Simulation summary

Within r²SCAN, CoNiAgSb4 (C2/m, no. 12) is found to have a cell volume (Z = 4) of 576.1 Å³.
Within r²SCAN, ordered MgTe0.5S0.5 (Cmmm, no. 65) is found to have a cell volume (16 atoms) of 461.2 Å³.
Within GGA-PBEsol, Li2NbSbO6 (R-3, no. 148) is found to have a cell volume (hexagonal axes, Z = 3) of 315.1 Å³.
PdZrO3 (P21, no. 4) was studied in r²SCAN, where its cell volume equals 478.8 Å³ and its number of formula units Z equals 8.
B2NP (P-4m2, no. 115) was studied in vdW-DF3-opt2, where its cell volume (Z = 1) equals 34.90 Å³ and its volume per atom equals 8.726 Å³.
Within r2SCAN+rVV10, Ni2Sc2Te5 (Cm, no. 8) is found to have a cell volume (Z = 12) of 2652 Å³.
Sr(OH)2·H2O (Pmc21) was studied in r²SCAN, where its cell volume equals 149.6 Å³ and its number of formula units Z equals 2.
Mg2Ir2Ge (C2/c, no. 15) was studied in r²SCAN, where its cell volume (Z = 4) equals 352.6 Å³ and its volume per atom equals 17.63 Å³.
Cd3In2GeO8 (Cm) was studied in GGA-PBE, where its cell volume equals 404.1 Å³ and its number of atoms in the cell equals 28.
Y2AlSb (Amm2) was studied in r2SCAN+rVV10, where its cell volume (Z = 2) equals 204.4 Å³.
Within Stillinger-Weber (force field), ordered Hg0.8Zn0.2S0.6Se0.4 (R3m, no. 160) is found to have a cell volume (hexagonal axes, 30 atoms) of 756.8 Å³ and a volume per atom of 25.23 Å³.
La2Rh (R-3m) was studied in GGA-PBEsol (remark: doubtful: it relaxed to a cell whose proportions differ from the given one's by over 8%), where its cell volume (hexagonal axes, 9 atoms) equals 264.5 Å³ and its volume per atom equals 29.39 Å³.
Within HSE, Pd3AuZn (C2/c, no. 15) is found to have a cell volume (20 atoms) of 305.5 Å³.
gamma-CsPbI3 (Pnma) was studied in r2SCAN+D4, where its cell volume (Z = 4) equals 956.6 Å³.
Hg2ZnS3 (P212121, no. 19) was studied in r2SCAN+rVV10, where its cell volume equals 555.4 Å³ and its number of atoms in the cell equals 24.
Within r²SCAN, CdZnTeS (R3m) is found to have a cell volume (hexagonal axes) of 322.4 Å³ and a number of formula units Z of 3.
LiCd (Fd-3m) was studied in DFT-LDA, where its cell volume (16 atoms) equals 271.4 Å³ and its volume per atom equals 16.96 Å³.
Ca2MgNi2 (Immm, no. 71) was studied in BEEF-vdW, where its cell volume equals 216.6 Å³ and its number of atoms in the cell equals 10.
Within r²SCAN, Fe2SiN3 (Cmc21, no. 36) is found to have a cell volume (24 atoms) of 254.4 Å³ and a volume per atom of 10.60 Å³.
Within GGA-PBEsol, CSi3 (P21/m, no. 11) is found to have a cell volume of 120.3 Å³ and a number of formula units Z of 2.
cubic tetranickel nitride was studied in GGA-PBE, where its cell volume (Z = 1) equals 51.90 Å³.
PbZrS2F2 (P4mm) was studied in SevenNet-0 (machine-learned potential), where its cell volume equals 104.7 Å³ and its number of atoms in the cell equals 6.
ScIn3N4 (Cm) was studied in r²SCAN, where its cell volume equals 244.3 Å³, its number of formula units Z equals 2 and its volume per atom equals 15.27 Å³.
Within r2SCAN+rVV10, C5H3AgBrNO3S (C2/c, no. 15) is found to have a cell volume (Z = 8) of 1459 Å³.
Within SG4, InSbO2 (R-3m, no. 166) is found to have a cell volume (hexagonal axes, Z = 3) of 190.4 Å³ and a volume per atom of 15.87 Å³.
Within r2SCAN+U+rVV10, CsNiRuBr6 (P312, no. 149) is found to have a cell volume (9 atoms) of 300.3 Å³.
Within GGA-PBEsol, MoWO6 (P4/n, no. 85) is found to have a cell volume of 215.7 Å³ and a number of formula units Z of 2.
Within r²SCAN, MnFe2Ni9 (P-3m1) is found to have a cell volume (Z = 1) of 131.5 Å³.
Within r²SCAN, smithsonite (zinc(II) carbonate) is found to have a cell volume (hexagonal axes) of 280.2 Å³ and a number of atoms in the cell of 30.
SnTiO4 (P63) was studied in PET-OMat-S (machine-learned potential), where its cell volume (12 atoms) equals 305.8 Å³ and its volume per atom equals 25.48 Å³.
Within GGA-PBEsol, SnSi7 (Cm, no. 8) is found to have a cell volume of 344.6 Å³ and a number of formula units Z of 2.
Within GGA-PBEsol, Ti3Co2Cu3 (P-62m, no. 189) is found to have a cell volume of 104.2 Å³ and a number of atoms in the cell of 8.